Q: What does r²SCAN give for rhombohedral Co3Pd (0001) (R-3m) (slab: large)?
A: The r²SCAN adsorption energy of H is -0.10 eV, the r²SCAN adsorption energy of S is -0.62 eV and the difference in adsorption energies (H minus S) at the r²SCAN level is 0.52 eV.